Computed values

crystal	symmetry	functional	onset of direct absorption at 1 per μm [eV]	computed onset above band gap [eV]	onset of direct absorption at 10 per μm [eV]	direct absorption at 589 nm [per μm]	efficiency of an ideal solar cell 0.5 μm thick by direct absorption [%]
YMo2F11	Ibam	r2SCAN+U shifted to the HSE06 gap	3.78	0.92	4.64	0.00	1.0
potassium sulfide K2S2	P-62m	r2SCAN+rVV10 shifted to the HSE06 gap	4.12	1.55	4.86	0.00	1.8